Computed values

We ran r2SCAN+U on CaCo(AsO4)F in C2/c, monoclinic and found that its E above hull is 0.0 meV/atom and its density is 4.31 g/cm^3.